Computed values

Within WC, Mo3NbTa2 (space group R-3m, rhombohedral) is found to have an electronic DOS in a window of about ±0.4 eV centered on the Fermi energy of 0.810 states/eV per atom.
Within LDA (VWN), ZrMoSe4 (space group Cm) is found to have an electronic DOS in a window of about ±0.4 eV centered on the Fermi energy of 0.611 states/eV per atom.
Zr3HfTi2Pd6 (space group Cmmm) was studied in DFT (PBEsol), where its electronic DOS in a window of about ±0.4 eV centered on the Fermi energy equals 1.028 states/eV per atom, its maximum zone-centre phonon frequency ω_max of the modelled cell equals 257.9 cm-1 and its mixing enthalpy with respect to P4/mmm ZrTiPd2 and P4/mmm ZrHfPd2 equals 3.887 meV per atom.
Within r2SCAN meta-GGA, a Ga dopant on an Au site (Ga_Au) (next to 10 Au and 2 Sn) in ζ′-SnAu5 (doped with 2.5% gallium) is found to have an electronic DOS in a window of about ±0.4 eV centered on the Fermi energy of 0.247 states/eV per atom.
Within r2SCAN meta-GGA, Pd3Ta (space group Pmmn, orthorhombic) is found to have an electronic DOS in a window of about ±0.4 eV centered on the Fermi energy of 0.492 states/eV per atom.
NbTi3Zr4Ge4 (space group I-42m, tetragonal) was studied in vdW-DF2, where its electronic DOS in a window of about ±0.4 eV centered on the Fermi energy equals 0.827 states/eV per atom and its mixing enthalpy with respect to P4/nmm ZrTiGe and P4/nmm ZrNbGe equals -5.019 meV per atom.
Within r2SCAN meta-GGA, a Ge dopant on a Fe site (Ge_Fe) in B2 FeSi (substituted fraction x = 1/16) is found to have an electronic DOS in a window of about ±0.4 eV centered on the Fermi energy of 0.550 states/eV per atom.
La2InTe (space group Imma) was studied in SG4, where its electronic DOS in a window of about ±0.4 eV centered on the Fermi energy equals 0.761 states/eV per atom.
C12H8N2Te4 (space group P-1, triclinic) (+1% isotropic strain within the (001) plane) was studied in r2SCAN+D3(BJ), where its electronic DOS in a window of about ±0.4 eV centered on the Fermi energy equals 0.085 states/eV per atom, its E_strain equals 0.060 meV per atom and its average in-plane normal stress (+ tensile, − compressive) equals 0.220 GPa.
Within HSE06+D3(BJ), Zr3HfSe6Te2 (space group P3m1, trigonal) is found to have an electronic DOS in a window of about ±0.4 eV centered on the Fermi energy of 0.143 states/eV per atom.
A neutral Rh vacancy defect (Vac_Rh) in Pt2RhB (space group Pmmn, orthorhombic) (32-atom supercell) was studied in rev-vdW-DF2, where its electronic DOS in a window of about ±0.4 eV centered on the Fermi energy equals 0.688 states/eV per atom.
Within HSE06 hybrid DFT, BiIn2Mg (space group P4/mmm, tetragonal) (remark: doubtful) is found to have an electronic DOS in a window of about ±0.4 eV centered on the Fermi energy of 0.391 states/eV per atom.
A Cl dopant on a S site (Cl_S) in a sheet of VCu2S4 (substituted fraction x = 1/16) was studied in DFT (PBEsol), where its electronic DOS in a window of about ±0.4 eV centered on the Fermi energy equals 0.594 states/eV per atom, its spin polarization around the Fermi energy equals -5.94 %, its total spin magnetic moment of the cell equals 1.335 μB and its maximum atom-resolved spin moment equals 0.082 μB.
Within r2SCAN meta-GGA, HgMn4O5 (space group I4/m, tetragonal) (FM ordering) is found to have an electronic DOS in a window of about ±0.4 eV centered on the Fermi energy of 0.252 states/eV per atom, a spin polarization around the Fermi energy of 79.57 % and a maximum atom-resolved spin moment of 4.440 μB.
NbW5Mo6 (space group Immm) was studied in r2SCAN+rVV10, where its electronic DOS in a window of about ±0.4 eV centered on the Fermi energy equals 0.454 states/eV per atom.
A N dopant on a B site (N_B) in Pt3B (space group P222_1, orthorhombic) (substituted fraction x = 1/8) was studied in r2SCAN+SOC, where its electronic DOS in a window of about ±0.4 eV centered on the Fermi energy equals 0.467 states/eV per atom.
Within vdW-DF-C09, ZnIr4La2Ge3 (space group P-4m2, tetragonal) is found to have an electronic DOS in a window of about ±0.4 eV centered on the Fermi energy of 0.546 states/eV per atom.
An In dopant on an Ir site (In_Ir) in Al3Ir (space group P6_3/mmc, hexagonal) (doped with 25% indium) was studied in DFT (PBEsol), where its electronic DOS in a window of about ±0.4 eV centered on the Fermi energy equals 0.226 states/eV per atom.
Within TASK, a Cl dopant on an O site (Cl_O) in CrTiSr2O6 (space group Fm-3m, cubic) (substituted fraction x = 1/24) is found to have an electronic DOS in a window of about ±0.4 eV centered on the Fermi energy of 0.202 states/eV per atom, a spin polarization around the Fermi energy of 99.97 %, a total spin magnetic moment of the cell of 9 μB and a maximum atom-resolved spin moment of 2.686 μB.
Within r2SCAN meta-GGA, RhNiTa2 (space group P2/m, monoclinic) (superlattice period 4 + 4) is found to have an electronic DOS in a window of about ±0.4 eV centered on the Fermi energy of 0.893 states/eV per atom.
TaIr (space group Pmma) was studied in DFT (PBEsol), where its electronic DOS in a window of about ±0.4 eV centered on the Fermi energy equals 0.766 states/eV per atom.
Ti5SnSi2 (space group I4/mcm) was studied in r2SCAN meta-GGA, where its electronic DOS in a window of about ±0.4 eV centered on the Fermi energy equals 1.100 states/eV per atom.
Within SCAN+rVV10, SnZr4Te10 (space group C2/m, monoclinic) is found to have an electronic DOS in a window of about ±0.4 eV centered on the Fermi energy of 0.301 states/eV per atom.
2H-NbS2 (space group P6_3/mmc, hexagonal) was studied in DFT-LDA, where its electronic DOS in a window of about ±0.4 eV centered on the Fermi energy equals 0.720 states/eV per atom.